crystal, symmetry, case, experiment, functional, calculated electronic band gap [eV]
antifluorite dipotassium telluride, -, biaxially strained by +1% in the (001) plane, -, GW (G₀W₀@PBEsol), 3.62
SrPt2Si2, I4/mmm, -, -, PBEsol, 0.00
tetragonal barium molybdate(VI), -, -, "optical gap = 4.47 eV (scheelite, powder, ball-milled 30 min at 850 rpm, crystallite size 27 nm, UV-Vis absorption)", revTPSS, 4.18
c-boron nitride, -, -, "band gap = 6.1 eV (cubic, single crystal, indirect, absorption onset, reflectance and transmittance)", PBE+D3(BJ), 4.56